Simulation summary

Crystal & Symmetry & Case & Theory & Remark & Result \\
\hline
Rb2Y3BO4N2 & P63/mmc, hexagonal & - & r2SCAN & - & computed electronic band gap 3.4 eV \\
divanadium trisulfide (V2S3) & P-1, triclinic & (010) face, top layer a half layer of VS2, then a half layer of VS2 and V2S2 & r2SCAN & - & specific surface energy 0.8 J m⁻² \\
Ag3VSe3S & R3m, rhombohedral & point defect Se_i & r²SCAN+rVV10 with HSE06 band edges & - & (0/−1) charge transition level above the VBM 0.73 eV \\
La5Ir2Ag2 & Cmce, orthorhombic & - & r2SCAN & - & EFG tensor eigenvalue V_zz for Ag 3.79 ×10²¹ V/m² \\
B2S2O9 & C2, monoclinic & - & PBEsol & doubtful: it includes the strain energy of another functional's geometry & formation energy per atom -1.7 eV atom⁻¹ \\
YAlTeO6 & P-31c, trigonal & - & r2SCAN & - & incompressibility 166 GPa \\
In4Ga2PAs5 & Pm, monoclinic & point defect V_As^{0} (site 3 of 5), 24-atom cell & MN15 & - & computed largest energy gap near the Fermi level 0.273 eV; computed ε(lowest unoccupied) − ε(highest occupied) 0.000 eV \\
La3GaSi2 & Pnma, orthorhombic & - & r2SCAN & - & magnetization M 0.0 μB per atom \\
B2PAs (110) & I-42d, tetragonal & 11.5 Å film & r2SCAN & - & surface electron affinity χ 5.1 eV \\
LaAuO3 & Pbcm & - & an optimally tuned hybrid (PBE-based, with a spin-orbit correction) & - & computed difference between the minimum direct gap and the fundamental gap with the optimally tuned hybrid functional 0.00 eV \\
Ba3H2As4O14 & C2/c, monoclinic & - & r2SCAN & - & E_hull 9 meV per atom; cohesive energy E_c 4.67 eV atom⁻¹; mass density 4.48 g/cm3 \\
AgLaSn & P63/mmc & on the lattice of MgLaSn & PBEsol & - & electronic DOS in a window of about ±0.2 eV centered on the Fermi energy 0.676 states/eV per atom; intraband plasma frequency ω_p (isotropic average) 3.120 eV; in-plane Drude plasma frequency 2.977 eV; intraband plasma frequency ω_p (E ∥ c) 3.387 eV; ρ_0λ averaged over transport directions 20.63 10⁻¹⁶ Ω m²; in-plane ρλ product 25.59 10⁻¹⁶ Ω m² \\
YbPb3 & Pm-3m, cubic & - & r2SCAN & - & interband ε_2 at 0.5 eV 138; interband ε_2 at 0.75 eV 118; interband ε_2 at 1 eV 84; interband ε_2 at 1.25 eV 76; interband ε_2 at 1.5 eV 44; interband ε_2 at 2 eV 17 \\
InSbF4 & P21/c & - & r²SCAN+rVV10 & - & K/μ 3.47; longitudinal sound velocity 2.24 km s⁻¹; shear wave velocity 1.02 km s⁻¹; average elastic wave velocity v_m 1.15 km s⁻¹; Θ_D 132 K; amorphous limit of the lattice thermal conductivity 0.35 W/m-K \\
Sr2CuO2Cl & R-3m, rhombohedral & at 300 K & r2SCAN & - & frequency ω at which the normalized cumulative κ_L of 100 nm grains reaches 50% 74 cm⁻¹; frequency ω at which the normalized cumulative κ_L of 100 nm grains reaches 90% 164 cm⁻¹ \\
Ag2ZnSiSe2S2 & Pc, monoclinic & - & PBEsol & doubtful & static dielectric constant κ 10 \\
Zr4TiZn & Cmmm, orthorhombic & - & r2SCAN & - & σ_abs/V for a small spherical nanoparticle in water at λ = 400–700 nm 14 μm²/μm³; σ_abs/V for a small spherical nanoparticle in water at λ = 700–1350 nm 3.9 μm²/μm³ \\
Ca3TcO6 & R-3, rhombohedral & - & r2SCAN & - & electron DOS effective mass 3.0 m_0; electron effective density of states (Nc) at room temperature 1.3e+20 cm^-3; CB1–CB2 separation within the CBM spin channel 0.01 eV; separation between the spin-up and spin-down conduction band minima 0.40 eV; hole effective mass m_p* 6.5 m_0; valence-band density-of-states effective mass 5.5 m_0 \\
phosphorus dioxide fluoride (PO2F) & P212121, orthorhombic & - & r²SCAN+rVV10 & - & P 3p electron count per atom (filled states) 1.1; normalized first moment of the occupied P 3p projected density of states about the VBM -5.88 eV; O 2p electron count per atom (filled states) 5.0; normalized first moment of the occupied O 2p projected density of states about the VBM -2.75 eV; F 2p electron count per atom (filled states) 5.5; normalized first moment of the occupied F 2p projected density of states about the VBM -5.02 eV \\
strontium monofluorophosphate (SrPO3F) & P21/c, monoclinic & (001) face, top layer O, then OF & r2SCAN & - & specific surface energy 0.4 J m⁻² \\
BaSeF & Cmce, orthorhombic & - & r2SCAN & - & incompressibility 48 GPa \\
RaAm(PO4)2 & C2/c, monoclinic & - & r²SCAN shifted to the HSE06 gap & - & computed absorption onset energy minus bandgap 0.04 eV; 589 nm absorption coefficient due to k-conserving transitions 2.1 per μm; maximum theoretical PV efficiency for a 0.5-micrometer-thick absorber (direct absorption only) 20.5 % \\
NiAlTeO6 & P42nm, tetragonal & - & r²SCAN+U & - & hole eff. mass (ab plane) 1.6 m_0; m_h* along c 3.9 m_0 \\
Fe3Al & Fm-3m & Ta substituting for Fe (next to 8 Fe), 1 in 24 & r²SCAN+rVV10 & doubtful: it includes the strain energy of another functional's geometry & substitution energy 0.4 eV \\